Computed values

A Li atom occupying a Zn lattice site (site 3 of 3) in Sc$_4$AuZn$_3$ [P4/mmm] (substitution level 1/12) was studied in PET-MAD-S 1.6 (machine-learned potential), where its substitution energy E$_{sub}$ equals 0.91 eV.